Simulation summary

Task: estimate the r2SCAN+rVV10 result for HgMnSe2 (P3m1, No. 156).
Answer: hole mass (in the ab plane) 0.63 m_e

Task: estimate the r2SCAN+U result for Ca2CrNbO6 (P21/c) (at 300 K).
Answer: median free path (heat carriers) 48 nm, median speed (heat carriers) 4.0 km/s and median lifetime (heat carriers) 9.5 ps

Task: estimate the r²SCAN result for Fe12As5 (R32, No. 155).
Answer: absorption of a small sphere in water (400 to 700 nm) 15 μm²/μm³ and absorption of a small sphere in water (700 to 1350 nm) 4.4 μm²/μm³

Task: estimate the r²SCAN result for Sc2MnPt3Si4 (P-4m2, No. 115).
Answer: field gradient Vzz (Sc) 1.96 ×10²¹ V/m², field gradient's asymmetry (Sc) 0.40, quadrupole coupling size (Sc) 10.4 MHz, highest NQR line (Sc) 2.20 MHz, field gradient Vzz (Mn) 1.49 ×10²¹ V/m² and field gradient's asymmetry (Mn) 0.87

Task: estimate the r²SCAN result for Cr2Pt9In (P4/mmm, No. 123).
Answer: states at Fermi level with spin-orbit coupling 0.91 per eV per atom

Task: estimate the r²SCAN result for Ti4Rh3Pt2 (C2/m).
Answer: states at the Fermi level 0.59 per eV per atom

Task: estimate the LAK result for In4AlP2Sb3 (Imm2, No. 44).
Answer: electron effective mass 0.07 electron masses

Task: estimate the PBE0 result for B on Si's site next to B on Si's site in Si2N2O (Cmc21).
Answer: binding energy (positive if they attract) (B_Si(-1) + B_Si(0) → B_Si–B_Si(-1)) 0.58 eV and binding energy (positive if they attract) (B_Si(-1) + B_Si(-1) → B_Si–B_Si(-2)) -0.87 eV

Task: estimate the r²SCAN result for ZrNbAl2 (P4/mmm, No. 123).
Answer: permittivity at 633 nm (ε1) -2.8 and permittivity at 633 nm (ε2) 13

Q: What does r²SCAN give for a nearest-neighbor H_i–V_Zr pair in monoclinic zirconium dioxide (P21/c, No. 14) (remark: the host may rearrange around v_Zr–H_i(+1); the host may rearrange around v_Zr–H_i(0))?
A: The transition level above valence band (+1/0) is 0.65 eV.

Task: estimate the DD-RSH-CAM result for Sb on Ge's site in Mg2GeSe4 (Pnma).
Answer: transition level above valence band (+1/0) 1.94 eV, transition level below conduction band (+1/0) 0.99 eV, transition level above valence band (0/-1) 2.11 eV and transition level below conduction band (0/-1) 0.81 eV

Q: What does r2SCAN+rVV10 give for a TiNiSn (110)/ZnTe (110) stack?
A: The work of separation is 2.01 J/m², the shortest distance across is 2.53 Å and the interface dipole is 0.19 eV.